DFT results

Within LAK, rock-salt nickel oxide (remark: not the ground state; doubtful) is found to have a volume of the unit cell (8 atoms) of 76.24 Å³.